DFT results

RPBE run on Ba4Au2Br (R-3m), (0001) surface finished: energy of nitrogen adsorption with the revised Perdew–Burke–Ernzerhof (RPBE) functional = 0.07 eV
r2SCAN+rVV10 run on Hg₃Te₂I₂ (C2), (011) face finished: surface formation energy = 0.27 J m-2
r2SCAN meta-GGA run on Sc₄PtAu₂Zn (R3̄m), (112̄0) face, thickness t = 11.7 Å finished: average DOS within approximately ±0.2 eV of the Fermi level = 0.698 states/eV per atom
HSE06 + spin-orbit coupling run on Al₄Sb₃As (P4̄3m) finished: intrinsic conductivity normalised by the relaxation time τ at 600 K = 2.2e-05 ×10¹⁸ per Ω m s, intrinsic conductivity normalised by the relaxation time τ at 900 K = 0.0024 ×10¹⁸ per Ω m s
HSE06 hybrid DFT run on MnInO3 (P63cm) finished: ε_inf = 4.90, n = 2.21, birefringence = 0.106, optical reflectivity at photon energies below Eg = 0.143, optical polarizability = 7.82 Å³ per formula unit
DFT (PBEsol) run on W₄Os₈GaSn₃ (I4/mmm) finished: theoretical band gap Eg = 0.00 eV
SevenNet-0 (machine-learned potential) run on In₂Al₆AsPSb₆ (Cm) finished: bulk modulus = 50 GPa
r2SCAN meta-GGA run on Cs₂CaPbBr₆ (Fm3̄m) finished: effective mass of electrons = 0.46 m₀